HSE06 + SOC predicts that electron transport in rock-salt lanthanum phosphide has a thermopower at 300 K for a doping level of 1e+18 cm⁻³ of -165 μV/K, a thermopower at 300 K for a doping level of 1e+19 cm⁻³ of -188 μV/K and a thermopower at 300 K for a doping level of 1e+20 cm⁻³ of -65 μV/K. HSE06 + SOC gives holes in In3SiF7 (Cm) a thermopower at 300 K for a doping level of 1e+18 cm⁻³ of 639 μV/K, a thermopower at 300 K for a doping level of 1e+19 cm⁻³ of 441 μV/K, a thermopower at 300 K for a doping level of 1e+20 cm⁻³ of 243 μV/K and a thermopower at 300 K for a doping level of 1e+21 cm⁻³ of 63 μV/K. r2SCAN + SOC predicts that p-type carriers in barium molybdenum oxide Ba3Mo2O9 (R-3c, No. 167) (remark: The holes are so heavy that they may hop rather than move in bands, which the calculation assumes) has a thermopower at 300 K for a doping level of 1e+18 cm⁻³ of 699 μV/K, a thermopower at 300 K for a doping level of 1e+19 cm⁻³ of 501 μV/K, a thermopower at 300 K for a doping level of 1e+20 cm⁻³ of 302 μV/K and a thermopower at 300 K for a doping level of 1e+21 cm⁻³ of 107 μV/K. r2SCAN + SOC predicts that p-type carriers in barium strontium tantalum oxide BaSrTa2O7 (Immm, No. 71) has a thermopower at 300 K for a doping level of 1e+18 cm⁻³ of 659 μV/K, a thermopower at 300 K for a doping level of 1e+19 cm⁻³ of 461 μV/K, a thermopower at 300 K for a doping level of 1e+20 cm⁻³ of 262 μV/K and a thermopower at 300 K for a doping level of 1e+21 cm⁻³ of 76 μV/K. r2SCAN + SOC gives p-type carriers in Al6(BO3)5F3 (P63/m, No. 176) (remark: The holes are so heavy that they may hop rather than move in bands, which the calculation assumes) a thermopower at 300 K for a doping level of 1e+18 cm⁻³ of 749 μV/K, a thermopower at 300 K for a doping level of 1e+19 cm⁻³ of 551 μV/K, a thermopower at 300 K for a doping level of 1e+20 cm⁻³ of 354 μV/K and a thermopower at 300 K for a doping level of 1e+21 cm⁻³ of 168 μV/K. r2SCAN + SOC predicts that holes in C4H6FKN2O6S (P-1) (remark: The holes are so heavy that they may hop rather than move in bands, which the calculation assumes) has a thermopower at 300 K for a doping level of 1e+18 cm⁻³ of 737 μV/K, a thermopower at 300 K for a doping level of 1e+19 cm⁻³ of 538 μV/K, a thermopower at 300 K for a doping level of 1e+20 cm⁻³ of 339 μV/K and a thermopower at 300 K for a doping level of 1e+21 cm⁻³ of 132 μV/K. HSE06 + SOC predicts that electrons in zinc-blende BeS (F-43m) has a thermopower at 300 K for a doping level of 1e+18 cm⁻³ of -468 μV/K, a thermopower at 300 K for a doping level of 1e+19 cm⁻³ of -273 μV/K, a thermopower at 300 K for a doping level of 1e+20 cm⁻³ of -105 μV/K and a thermopower at 300 K for a doping level of 1e+21 cm⁻³ of -26 μV/K. r2SCAN + SOC predicts that p-type carriers in barium yttrium oxide Ba3Y2O6 (I4/mmm, No. 139) has a thermopower at 300 K for a doping level of 1e+18 cm⁻³ of 580 μV/K, a thermopower at 300 K for a doping level of 1e+19 cm⁻³ of 382 μV/K, a thermopower at 300 K for a doping level of 1e+20 cm⁻³ of 188 μV/K and a thermopower at 300 K for a doping level of 1e+21 cm⁻³ of 91 μV/K. r2SCAN + SOC predicts that holes in Cs(NH3)NH2 (Pnma) (remark: The holes are so heavy that they may hop rather than move in bands, which the calculation assumes) has a thermopower at 300 K for a doping level of 1e+18 cm⁻³ of 785 μV/K, a thermopower at 300 K for a doping level of 1e+19 cm⁻³ of 586 μV/K, a thermopower at 300 K for a doping level of 1e+20 cm⁻³ of 387 μV/K and a thermopower at 300 K for a doping level of 1e+21 cm⁻³ of 182 μV/K. r2SCAN + SOC predicts that electron transport in Ca-Cd-Sn compound CaCdSn (P-62m, No. 189) (remark: The undoped crystal's own electrons and holes change the coefficient by 10 μV/K or more up to 10²⁰ per cm³ at 300 K, up to 10²¹ at 600 K and up to 10²¹ at 900 K, and the second set's often at heavier doping and lower temperature too. Those values hang on the overlap, and on giving electrons and holes the same relaxation time. r2SCAN can close a real gap. HSE06 gives these bands no gap) has a thermopower at 300 K for a doping level of 1e+18 cm⁻³ of -69 μV/K, a thermopower at 300 K for a doping level of 1e+19 cm⁻³ of -69 μV/K, a thermopower at 300 K for a doping level of 1e+20 cm⁻³ of -65 μV/K and a thermopower at 300 K for a doping level of 1e+21 cm⁻³ of -25 μV/K. r2SCAN + SOC predicts that p-type carriers in PrAsS (Pnma, No. 62) (remark: The undoped crystal's own electrons and holes change the coefficient by 10 μV/K or more up to 10¹⁸ per cm³ at 300 K, up to 10¹⁹ at 600 K and up to 10²⁰ at 900 K, and the second set's often at heavier doping and lower temperature too. Those values, of which some even have their sign reversed, hang on the gap, and on giving electrons and holes the same relaxation time. r2SCAN usually makes a gap too narrow. In the DFT code and without spin-orbit coupling, HSE06 gives these bands a gap of 0.05 eV) has a thermopower at 300 K for a doping level of 1e+18 cm⁻³ of 73 μV/K, a thermopower at 300 K for a doping level of 1e+19 cm⁻³ of 152 μV/K, a thermopower at 300 K for a doping level of 1e+20 cm⁻³ of 39 μV/K and a thermopower at 300 K for a doping level of 1e+21 cm⁻³ of 40 μV/K. HSE06 + SOC predicts that electron transport in RbAlF4 (rubidium tetrafluoroaluminate) (P4/mbm, No. 127) has a thermopower at 300 K for a doping level of 1e+18 cm⁻³ of -403 μV/K, a thermopower at 300 K for a doping level of 1e+19 cm⁻³ of -212 μV/K and a thermopower at 300 K for a doping level of 1e+20 cm⁻³ of -68 μV/K. r2SCAN + SOC gives p-type carriers in Hf-Fe-Ir-Al compound HfFeIrAl (F-43m, No. 216) (remark: The undoped crystal's own electrons and holes change the coefficient by 10 μV/K or more up to 10¹⁹ per cm³ at 600 K and up to 10²⁰ at 900 K, and the second set's often at heavier doping and lower temperature too. Those values hang on the gap, and on giving electrons and holes the same relaxation time. HSE06 gives these bands a gap of 1.40 eV) a thermopower at 300 K for a doping level of 1e+18 cm⁻³ of 427 μV/K, a thermopower at 300 K for a doping level of 1e+19 cm⁻³ of 235 μV/K, a thermopower at 300 K for a doping level of 1e+20 cm⁻³ of 86 μV/K and a thermopower at 300 K for a doping level of 1e+21 cm⁻³ of 38 μV/K. HSE06 + SOC gives p-type carriers in bismuth molybdenum oxide Bi10Mo3O24 (C2, No. 5) (remark: The holes are so heavy that they may hop rather than move in bands, which the calculation assumes) a thermopower at 300 K for a doping level of 1e+18 cm⁻³ of 734 μV/K, a thermopower at 300 K for a doping level of 1e+19 cm⁻³ of 535 μV/K, a thermopower at 300 K for a doping level of 1e+20 cm⁻³ of 336 μV/K and a thermopower at 300 K for a doping level of 1e+21 cm⁻³ of 135 μV/K. r2SCAN + SOC gives holes in Zr2TiSnO8 (P2) a thermopower at 300 K for a doping level of 1e+18 cm⁻³ of 724 μV/K, a thermopower at 300 K for a doping level of 1e+19 cm⁻³ of 526 μV/K, a thermopower at 300 K for a doping level of 1e+20 cm⁻³ of 332 μV/K and a thermopower at 300 K for a doping level of 1e+21 cm⁻³ of 156 μV/K. HSE06 + SOC predicts that electron transport in Ag2HgSiSe2S2 (Fmm2, No. 42) has a thermopower at 300 K for a doping level of 1e+18 cm⁻³ of -270 μV/K, a thermopower at 300 K for a doping level of 1e+19 cm⁻³ of -105 μV/K and a thermopower at 300 K for a doping level of 1e+20 cm⁻³ of -29 μV/K.